AlLa (Cmcm, #63), (100) surface plane, outermost layer La, subsurface 2 Al
functional: r2SCAN
directionally averaged tensile surface stress: 1.6 N/m

6H hexagonal perovskite NiCsF3
functional: r²SCAN+U
⟨q_Bader⟩(Cs): 0.92 e
⟨q_Bader⟩(Ni): 1.48 e
⟨q_Bader⟩(F): -0.80 e

Re3TaSe6Te2 (P-6m2, #187)
functional: r²SCAN+D3(BJ)
remark: doubtful: it includes the strain energy of another functional's geometry
ΔH_f: -0.2 eV per atom

Ti3Cr2Ca3O12 (Ia-3d, #230)
functional: r²SCAN+U
EFG tensor eigenvalue V_zz for Ca: -1.66 ×10²¹ V/m²
EFG asymmetry parameter η at the Ca site: 0.88
Ca NQCC (absolute value): 1.63 MHz
highest ν_NQR(Ca): 0.321 MHz
EFG tensor eigenvalue V_zz for Cr: -0.58 ×10²¹ V/m²
EFG asymmetry parameter η at the Cr site: 0.02

CaMgTe2 (R-3m)
functional: r²SCAN+rVV10
bulk modulus under hydrostatic loading: 46.3 GPa

Hf2Mo3B4 (Pnma)
functional: r2SCAN
Hf 5d orbital occupancy per atom: 2.9
mean energy of the filled hafnium 5d states measured from the Fermi level: -3.10 eV
Mo 4d orbital occupancy per atom: 5.1
mean energy of the filled molybdenum 4d states measured from the Fermi level: -3.22 eV
B 2p orbital occupancy per atom: 2.5
mean energy of the filled boron 2p states measured from the Fermi level: -3.82 eV

CdHg4S2Se3 (I-4m2)
functional: PBEsol
elastic tensor component C44: 22.75 GPa
isotropic Poisson ratio (VRH): 0.375
polycrystalline longitudinal sound velocity: 3.193 km/s
transverse elastic wave velocity in the polycrystal: 1.429 km/s
elastic Debye temperature θ_D: 159.1 K

Al3Cr4Hf (P4/mmm, #123)
functional: AM05
remark: doubtful: it includes the strain energy of another functional's geometry
ΔH_f: 0.1 eV per atom